Computed values

Crystal	Symmetry	Functional	Result
calcium manganese oxide Ca2MnO4	Cmce	r2SCAN+U	number of 3d electrons per manganese atom in filled states 4.8; manganese 3d band centre (filled states only, valence band top at zero) -3.82 eV; number of 2p electrons per oxygen atom in filled states 5.2; oxygen 2p band centre (filled states only, valence band top at zero) -1.99 eV
rhodium titanium telluride RhTi3Te6	R-3	r²SCAN	density of states at the Fermi energy 0.55 per eV per atom